Task: estimate the HSEsol result for Cu8SiGe (P4/m).
Answer: unit-cell volume (10 atoms) 118.1 Å³

Task: estimate the r²SCAN result for tetragonal Ba-Mg-Al-Sn compound BaMgAlSn2 (I-4m2).
Answer: unit cell volume (Z = 2) 284.8 Å³ and volume per atom 28.48 Å³

Q: What does CHGNet 0.3.0 (machine-learned potential) give for zincblende indium(III) nitride?
A: The unit cell volume (Z = 4) is 128.9 Å³ and the volume per atom is 16.11 Å³.

Task: estimate the r²SCAN result for tetragonal Y-Ni-Ru compound Y4NiRu3 (I4/mmm).
Answer: unit cell volume 311.5 Å³ and number of atoms in the cell 16

Q: What does r2SCAN+rVV10 give for HfO(C2O4) (Pnna)?
A: The volume of the conventional unit cell (32 atoms) is 377.3 Å³.

Q: What does r²SCAN give for DyThNi3P3O (P4/nmm)?
A: The cell volume is 259.9 Å³, the number of formula units Z is 2 and the volume per atom is 14.44 Å³.

Task: estimate the r²SCAN result for InTaF3 (Cmm2).
Answer: volume of the unit cell (Z = 32) 3000 Å³ and volume per atom 18.75 Å³

Task: estimate the GGA-PBE result for Hg2GaAlO4 (P-3m1).
Answer: unit cell volume (8 atoms) 105.4 Å³